DFT results

V3W5 [Im-3m] by r2SCAN meta-GGA => electronic density of states near the Fermi level (within about 0.2 eV) 0.551 states/eV per atom